Formula	Space group	Method	Field gradient Vzz (Sb) [×10²¹ V/m²]	Field gradient's asymmetry (Sb)	Quadrupole coupling size (Sb) [MHz]	Highest NQR line (Sb) [MHz]
hexagonal sodium antimonide	No. 194	r2SCAN+rVV10	2.89	0.00	38.0	11.4